First-principles data

At the DFT (r2SCAN) level, As1 Ni2 Sn1 (Pmmn, no. 59) shows a single-crystal elastic constant C44 of 79.6 GPa, a single-crystal elastic constant C55 of 38.9 GPa and a single-crystal elastic constant C66 of 83.7 GPa.
According to r2SCAN+rVV10, Re(10-11) deposited on Lu2SiO5(20-1) has a shortest interatomic distance across the interface of 1.99 Å and an interface dipole Δ of 1.58 eV.
According to r2SCAN+rVV10, Bi2 Pd1 Sn3 Sr3 (P-62m, no. 189) has an average interband contribution to Im(ε) in the 800–2500 nm range of 22.
According to DFT (r2SCAN), InHf2(PO4)3 (R-3c) has a mean Bader basin volume V_Bader of In of 30.1 Å3, a mean Bader basin volume V_Bader of Hf of 9.9 Å3, a mean Bader basin volume V_Bader of P of 2.7 Å3 and a mean Bader basin volume V_Bader of O of 16.7 Å3.
According to DFT-PBEsol, Ag1 Ca2 I1 O6 (R3, no. 146) (+3% uniaxial strain along [1-100]) has a strain energy per atom of 3.793 meV/atom and a σ (uniaxial, tension positive) of 2.879 GPa.
At the DFT (r2SCAN) level, Hf1 O12 P3 Ta1 (R3c, no. 161) shows a bulk modulus of 82.3 GPa.
According to hybrid DFT (HSE06), telluronevskite (Bi3TeSe2) has a net magnetization of 0.00 μB/atom.
At the DFT (r2SCAN) level, Ba1 O4 Y2 (Pnma, no. 62) shows a specific heat (300 K) of 0.397 J/(g K).